monoclinic Sr2CaO2I2 in C2/m was studied in PBEsol, where its aggregate shear-wave velocity V_S equals 1.825 km s⁻¹ and its θ_D^el equals 204.5 K. Within PET-OMat-S (machine-learned potential), triclinic Ag2B2SSe3 in P1 (P1-ordered, unlike-pair fraction 50%) is found to have an aggregate shear-wave velocity V_S of 2.064 km s⁻¹ and a θ_D^el of 260.8 K.